We ran r2SCAN+U on MgNi2AsO6 [P1] (at 600 K) and found that its 100 × F_cubic/F_harmonic at classical thermal displacements is 19, its four-phonon scattering as a percentage of all scattering of heat-carrying phonons is 6 and its coherences' conductivity κC as a percentage of total lattice thermal conductivity is 8. When NdYbS3 [Cmcm] (at 300 K) is calculated with r2SCAN, the median MFP of heat-carrying phonons is 19 nm, the median vg (heat carriers) is 2.1 km/s and the median lifetime of heat-carrying phonons is 9.5 ps.